{"compound": "Tl2Hg3S4", "space_group": "C2/c", "method": "revTPSS", "unit-cell volume (Z = 4) [Å³]": 928.4, "volume per atom [Å³]": 25.79}
{"compound": "Ge13SiC2", "space_group": "Cm", "method": "PBEsol", "unit-cell volume (32 atoms) [Å³]": 622.0, "volume per atom [Å³]": 19.44}
{"compound": "Ca2LaSbO6", "space_group": "R-3", "method": "r²SCAN", "conventional cell volume (hexagonal axes) [Å³]": 434.1, "number of formula units Z": 3}
{"compound": "IrGeAs", "space_group": "Pmn21", "method": "r²SCAN", "cell volume [Å³]": 102.4, "number of formula units Z": 2}
{"compound": "Ag30Cu4Te3I32", "space_group": "P2", "method": "r²SCAN+rVV10", "cell volume [Å³]": 2360, "number of formula units Z": 1}
{"compound": "Ca2Cu2PAs", "space_group": "P-6m2", "method": "LDA", "cell volume [Å³]": 108.1, "number of formula units Z": 1, "volume per atom [Å³]": 18.02}
{"compound": "TiBe16Si15As32", "space_group": "I-4", "method": "r²SCANh", "unit cell volume [Å³]": 2424, "number of atoms in the cell": 128, "volume per atom [Å³]": 18.94}
{"compound": "MgSbTe2Br", "space_group": "C2/m", "method": "PET-OMat-S (machine-learned potential)", "unit cell volume [Å³]": 660.8, "number of atoms in the cell": 20}
{"compound": "Rh7In3", "space_group": "C2/m", "method": "PET-OMat-S (machine-learned potential)", "unit-cell volume [Å³]": 317.1, "number of formula units Z": 2}
{"compound": "Ag6InSn", "space_group": "P-6m2", "method": "PBEsol", "volume of the conventional unit cell [Å³]": 143.4, "number of formula units Z": 1, "volume per atom [Å³]": 17.93}
{"compound": "ordered Cs0.25Na0.25K0.5I", "space_group": "P2/m", "method": "r²SCAN+rVV10", "volume of the unit cell (8 atoms) [Å³]": 355.3, "volume per atom [Å³]": 44.41}
{"compound": "NiCoTe3", "space_group": "Cmc21", "method": "r²SCAN+rVV10", "cell volume (Z = 4) [Å³]": 407.8}
{"compound": "Li2CaBi", "space_group": "Fm-3m", "method": "r²SCAN", "unit cell volume [Å³]": 374.6, "number of formula units Z": 4, "volume per atom [Å³]": 23.41}
{"compound": "Nb3VO10", "space_group": "Pm", "method": "r²SCAN+D3(BJ)", "volume of the unit cell (14 atoms) [Å³]": 171.4, "volume per atom [Å³]": 12.24}
{"compound": "Mg3Sr3As4P2", "space_group": "P-62m", "method": "r²SCAN", "cell volume [Å³]": 300.0, "number of formula units Z": 1}
{"compound": "La3In3Al", "space_group": "C2/m", "method": "r²SCAN", "conventional cell volume (Z = 4) [Å³]": 841.7, "volume per atom [Å³]": 30.06}
{"compound": "Sc4In3Ga", "space_group": "P4/mmm", "method": "r²SCAN", "unit cell volume [Å³]": 170.9, "number of formula units Z": 1}
{"compound": "ScGa3O6", "space_group": "Cm", "method": "GFN1-xTB (tight binding)", "volume of the unit cell [Å³]": 206.7, "number of atoms in the cell": 20}
{"compound": "ordered Ba0.5Sr0.5Hf0.5Zr0.5O3", "space_group": "F-43m", "method": "MACE-MPA-0 (machine-learned potential)", "conventional cell volume [Å³]": 592.6, "number of atoms in the cell": 40, "volume per atom [Å³]": 14.82}
{"compound": "Cu2Cd2SSe3", "space_group": "Cmmm", "method": "r²SCAN", "conventional cell volume [Å³]": 315.0, "number of formula units Z": 2, "volume per atom [Å³]": 19.68}
{"compound": "Au", "space_group": "Im-3m", "method": "r²SCAN", "unit-cell volume [Å³]": 35.19, "number of atoms in the cell": 2}
{"compound": "AgLa2Y", "space_group": "P4mm", "method": "rMS-RPBEl", "conventional cell volume [Å³]": 124.2, "number of atoms in the cell": 4}
{"compound": "NbVO4", "space_group": "Cmmm", "method": "PBE", "volume of the conventional unit cell (Z = 2) [Å³]": 133.8}
{"compound": "YMnTe3", "space_group": "Pnma", "method": "r²SCAN+rVV10", "cell volume (Z = 4) [Å³]": 531.8}